Simulation summary

Within vdW-DF-C09, RuCo2 (space group P-3m1) (remark: another spin order may be lower) is found to have a magnetic moment of 2.72 μB per formula unit.
InAlN2 (space group Pmc21) was studied in r²SCAN+rVV10, where its magnetic moment per formula unit equals 0.00 μB.
Within r²SCAN, Co$_2$Ni$_3$Ga$_6$ (space group P4/mmm) is found to have a net magnetic moment of 0.00 μB/formula unit.
WMoZn12 (space group R-3m) was studied in PBEsol, where its total spin moment per formula unit equals 0.00 μB.
Within r²SCAN+rVV10, SrCaHf$_2$O$_6$ (space group P4$_2$/nmc) is found to have a net moment per formula unit of 0.00 μB.
Within r²SCANh, K$_3$NaLuTaO$_6$ (space group C2) is found to have a M$_{tot}$ per f.u. of 0.00 Bohr magnetons.
Within revPBE, tetragonal rutile vanadium dioxide is found to have a total spin moment per formula unit of 1.00 μB.
Within HSE06, L12 Ni$_3$Fe is found to have a total spin moment per formula unit of 6.05 μB.
MoFe$_4$Au (space group F$\bar{4}$3m) was studied in PBEsol (remark: doubtful; another spin order may be lower), where its magnetic moment equals 6.21 μB/formula unit.
Within r²SCAN+D4, Sb$_2$AsS$_2$ (space group C2/m) is found to have a net moment of 0.00 μB/formula unit.
Ge$_5$O$_6$F$_8$ (space group C2/m) was studied in r²SCAN+rVV10, where its total spin moment equals 0.00 μB per formula unit.
Within r²SCAN, SrMg$_2$Zn$_3$ (space group P6/mmm) is found to have a total magnetic moment of 0.00 μB per formula unit.
TaOBr$_2$ (space group C2/m) was studied in r²SCAN+D4, where its M$_{tot}$ equals 0.00 μB per formula unit.
CsCu$_3$S$_2$ (space group P$\bar{3}$m1) was studied in r²SCAN, where its magnetic moment equals 0.00 μB/formula unit.
Within HSE06, Zn2GaPN4 (space group I-4) is found to have a total magnetic moment per formula unit of 0.00 μB.
ZrCo$_3$B$_2$ (space group P6/mmm) was studied in r²SCAN, where its total spin moment equals 0.00 μB per formula unit.